Calculated properties

- I6Mg2Zr (space group P-3m1): r²SCAN+rVV10 cell volume V 305.1 Å³, number of atoms in the cell 9
- ThSiTe (space group I4/mmm): r²SCAN+rVV10 unit-cell volume (Z = 4) 318.7 Å³, volume per atom 26.56 Å³
- cubic GeTe (space group Fm-3m): HSEsol volume of the unit cell 204.8 Å³, number of formula units Z 4
- Ge2MnNiSr (space group I-4m2): PBEsol unit cell volume (Z = 2) 178.8 Å³, volume per atom 17.88 Å³
- Bi2LuY (space group C2/m): HSE06 unit cell volume (8 atoms) 245.6 Å³, volume per atom 30.70 Å³
- Lu2InGaO6 (space group P-6m2): r2SCAN unit cell volume 128.5 Å³, number of formula units Z 1
- F6LiOs (space group P312): r2SCAN unit cell volume 95.59 Å³, number of atoms in the cell 8, volume per atom 11.95 Å³
- Nb4GaC2 (space group R-3m): PET-MAD-S 1.6 (machine-learned potential) unit cell volume (hexagonal axes, Z = 3) 302.2 Å³
- Cd2PbSe4Zn (space group Cm): MACE-MPA-0 (machine-learned potential) conventional cell volume (16 atoms) 485.8 Å³
- CdPd5Se (space group P4/mmm): r2SCAN volume of the unit cell 114.7 Å³, number of atoms in the cell 7
- HfNb2O8W (space group Cmmm): optB86b-vdW unit cell volume 285.3 Å³, number of atoms in the cell 24
- AsInSZn (space group R3m): HSE06 unit cell volume (hexagonal axes) 294.1 Å³, number of atoms in the cell 12
- Nb5Sb2Ti (space group P-4m2): HSE06 cell volume (8 atoms) 144.2 Å³
- AuBaF6K (space group C2): r²SCAN+D3(BJ) unit cell volume 339.6 Å³, number of formula units Z 2, volume per atom 18.86 Å³
- GePtSeTe (space group R3m): PBEsol unit-cell volume (hexagonal axes) 249.5 Å³, number of atoms in the cell 12
- tantalum (Ta) (space group Im-3m): PBEsol cell volume 35.36 Å³, number of atoms in the cell 2
- RbNaPtF6 (space group P312): r²SCAN+SOC unit cell volume 165.9 Å³, number of atoms in the cell 9, volume per atom 18.43 Å³
- ordered Mg0.25Hg0.75Te (space group I-42m): PBEsol conventional cell volume (16 atoms) 548.8 Å³, volume per atom 34.30 Å³
- VSiO3 (space group C2/c): r2SCAN unit cell volume 416.8 Å³, number of atoms in the cell 40
- ordered Zr0.5Ti0.5O2 (space group P4/mmm): r2SCAN cell volume (6 atoms) 60.69 Å³
- Bi4Ta2O11 (space group P-1): SevenNet-0 (machine-learned potential) unit cell volume 507.7 Å³, number of atoms in the cell 34
- BaPd2Au (space group R-3m): r²SCAN+SOC conventional cell volume (hexagonal axes) 295.6 Å³, number of formula units Z 3, volume per atom 24.63 Å³
- In4SeS3 (space group P3m1): MACE-MPA-0+D3(BJ) (machine-learned potential) conventional cell volume 223.7 Å³, number of formula units Z 1
- AgCuGa4 (space group P4/mmm): HSE06 cell volume V (Z = 1) 107.9 Å³, volume per atom 17.98 Å³